LaFeN2 (P3121) (at 600 K) was studied in DFT-r2SCAN, where its cubic forces at classical thermal displacements percent of harmonic equals 22, its four phonon percent of heat carrying phonons scattering equals 7 and its tunnelling percent of conductivity equals 9.
crystalline TaVN2 deposited on amorphous HfSiO4 was studied in DFT-r2SCAN (remark: a learned potential made the glass; this method failed its lab check), where its effective work function equals 4.069 eV.
Ca10VO4(PO4)5F2 (Pm, monoclinic) was studied in DFT-r2SCAN, where its electron mass (along b) equals 46 m_e.
Within DFT-r2SCAN, LuSi (lutetium monosilicide) (Cmcm, orthorhombic) is found to have a mean Bader basin volume (Lu) of 15.6 Å³ and a mean Bader basin volume (Si) of 24.0 Å³.
NiPdPt2 (P4/mmm, tetragonal) was studied in DFT-r2SCAN, where its sizes of spin moments (with spin-orbit coupling, Ni) equals 0.93 μB, its sizes of spin moments (with spin-orbit coupling, Pd) equals 0.20 μB, its sizes of spin moments (with spin-orbit coupling, Pt) equals 0.29 μB and its net spin moment (with spin-orbit coupling) equals 1.61 μB per formula unit.
Within r²SCAN+rVV10, TiP2S6 (R3, rhombohedral) is found to have an elastic constant (C15) of 2.4 GPa.
Within DFT-r2SCAN, LaRh3Ge2 (P6/mmm) is found to have a field gradient Vzz (Ge) of -8.56 ×10²¹ V/m², a field gradient's asymmetry (Ge) of 0.00, a quadrupole coupling size (Ge) of 40.6 MHz and a highest NQR line (Ge) of 6.76 MHz.
Within DFT-r2SCAN, Ti4MnCo (P4/mmm, tetragonal) is found to have a shear modulus of 62.1 GPa, a Young's modulus of 157 GPa, a Poisson ratio of 0.26, a density of 5.50 g/cm³, a hydrostatic bulk modulus of 109 GPa and a universal anisotropy index of 0.84.